Computed values

Q: What does r2SCAN+U give for CoSr<sub>2</sub>SbO<sub>6</sub> in C2/m?
A: The total magnetic moment per formula unit is 0.00 Bohr magnetons.

Q: What does r2SCAN-L give for the Co-Ni-Cu compound Co<sub>3</sub>NiCu<sub>2</sub> in P4mm (remark: another spin order may be lower)?
A: The total magnetic moment per formula unit is 5.71 Bohr magnetons.

Task: estimate the DFT (PBEsol) result for CrLi<sub>2</sub>OCl<sub>5</sub> in Cm (remark: another spin order may be lower).
Answer: total magnetic moment per formula unit 1.00 Bohr magnetons

Task: estimate the r2SCAN+rVV10 result for NaH<sub>3</sub>F<sub>4</sub> in P6<sub>3</sub>22.
Answer: total magnetic moment per formula unit 0.00 Bohr magnetons

Q: What does r2SCAN+U give for CaMnBr<sub>4</sub> (calcium manganese bromide) in Fdd2?
A: The total magnetic moment per formula unit is 0.00 Bohr magnetons.

Task: estimate the r2SCAN meta-GGA result for Cu<sub>4</sub>ZnO<sub>3</sub> (copper zinc oxide) in P1.
Answer: total magnetic moment per formula unit 0.00 Bohr magnetons

Task: estimate the r2SCAN+rVV10 result for Bi<sub>3</sub>Mg<sub>2</sub>Br<sub>4</sub> (bismuth magnesium bromide) in P3.
Answer: total magnetic moment per formula unit 0.00 Bohr magnetons

Task: estimate the r2SCAN meta-GGA result for Cu<sub>7</sub>BeGe (copper beryllium germanide) in Cm.
Answer: total magnetic moment per formula unit 0.00 Bohr magnetons